Simulation summary

When CaFeF5 in C2/c (compare: mixture) is calculated with LDA against the same mixture, the formation energy with respect to competing phases (LDA) is 45 meV per atom.
We ran LDA against the same mixture on HgHfO$_{3}$ in R-3c (compare: mixture) and found that its formation energy with respect to competing phases (LDA) is 89 meV per atom.
When Co$_{2}$AlGe$_{2}$ in P-3m1 (compare: mixture) is calculated with LDA against the same mixture, the formation energy with respect to competing phases (LDA) is -5 meV per atom.
When Ga$_{2}$GeO$_{5}$ in C2/m (compare: mixture) is calculated with LDA against the same mixture, the formation energy with respect to competing phases (LDA) is 36 meV per atom.
We ran LDA against the same mixture on BaPd$_{4}$Ge$_{4}$ in I422 (compare: mixture) and found that its formation energy with respect to competing phases (LDA) is 42 meV per atom.
When CdCN$_{2}$ in R-3m (compare: mixture) is calculated with LDA against the same mixture, the formation energy with respect to competing phases (LDA) is -17 meV per atom.
When HgTi$_{4}$TaF$_{4}$ in R3m (compare: mixture) is calculated with LDA against the same mixture, the formation energy with respect to competing phases (LDA) is 71 meV per atom.
When CaY2C6 in C2/m (compare: mixture) is calculated with LDA against the same mixture, the formation energy with respect to competing phases (LDA) is 126 meV per atom.
When Li3DyS3 in P-31m (compare: mixture) is calculated with LDA against the same mixture relaxed again, the formation energy with respect to competing phases (LDA) is 42 meV per atom.
We ran LDA against the same mixture on Sm$_{3}$Pd$_{3}$Bi$_{4}$ in I-43d (compare: mixture) and found that its formation energy with respect to competing phases (LDA) is 63 meV per atom.
When K$_{8}$Li$_{8}$Cd$_{3}$S$_{11}$ in I-4m2 (compare: mixture) is calculated with LDA against the same mixture, the formation energy with respect to competing phases (LDA) is 36 meV per atom.
We ran LDA against the same mixture on CuNiO(PO4) in C2/m (compare: mixture) and found that its formation energy with respect to competing phases (LDA) is 16 meV per atom.
We ran LDA against the same mixture on Cs2Hf4O9 in C2/m (compare: mixture) and found that its formation energy with respect to competing phases (LDA) is 47 meV per atom.
When SrAlO(BO3) in P212121 (compare: mixture) is calculated with LDA against the same mixture, the formation energy with respect to competing phases (LDA) is 42 meV per atom.
When LiCaRhCl$_{6}$ in P-31c (compare: mixture) is calculated with LDA against the same mixture, the formation energy with respect to competing phases (LDA) is 40 meV per atom.